Calculated properties

Formula, Space group, Theory, Reflectivity for light of wavelength 450 nm [%], Reflectivity for light of wavelength 550 nm [%], Reflectivity for light of wavelength 633 nm [%], Reflectivity for light of wavelength 650 nm [%]
AuMg3, P6_3/mmc, r²SCAN, 70, 65, 67, 68